First-principles data

tetragonal CuGa3As2Se2 (P-4m2), (001) slab / the study of adsorption in HSE06 (starting from r2SCAN's structures) / hydrogen adsorption energy calculated with the HSE06 hybrid functional 1.43 eV